Computed values

Calculations on PtSbSe4 (C2/m) with r2SCAN+rVV10 yield a field gradient Vzz (Sb) of 5.52 ×10²¹ V/m², a field gradient's asymmetry (Sb) of 0.41, a quadrupole coupling size (Sb) of 72.5 MHz and a highest NQR line (Sb) of 21.1 MHz. Calculations on tetragonal SnY$_5$Te$_4$ (I4/m, No. 87) with r2SCAN+rVV10 yield a states at the Fermi level of 0.44 per eV per atom.